First-principles data

Q: What does DFT (PBE) give for DyPt2Si (Pnma)?
A: The conventional cell volume (16 atoms) is 282.7 Å³ and the volume per atom is 17.67 Å³.

Q: What does DFT (PBEsol) give for W3Cr (Cmmm)?
A: The conventional cell volume is 117.6 Å³ and the number of formula units Z is 2.

Task: estimate the DFT (PBEsol) result for Zr4Co7Ge6 (Im-3m).
Answer: conventional cell volume 472.4 Å³ and number of formula units Z 2

Q: What does DFT-LDA give for NbTi2C2N (P3m1)?
A: The conventional cell volume is 59.62 Å³ and the number of formula units Z is 1.